Computed values

Task: estimate the r²SCAN+rVV10 with HSE06 band edges result for C incorporated on the As sublattice in Rb2Mg5As4 (No. 63) (8g (0.16, 0.75, 0.25)) (remark: further charges may be stable).
Answer: 0–0 transition energy for electron capture starting from charge state 0 1.41 eV, reorganization energy for electron capture by the q = 0 defect 0.36 eV, ⟨ħω⟩ (e⁻ capture, initial q = 0) 34 meV, lower bound on the electron–phonon coupling strength (Huang–Rhys S) for electron capture at defect charge 0 10.6, configuration-coordinate crossing-point barrier for electron capture by the 0 charge state 0.75 eV and PL band maximum ħω_max for radiative capture of a CBM electron in charge state 0 1.05 eV

Task: estimate the HSE06 with spin-orbit coupling where it matters, at 300 K result for Cd8Te7S (No. 216).
Answer: HSE06 density-of-states hole mass mdh 0.83 m_0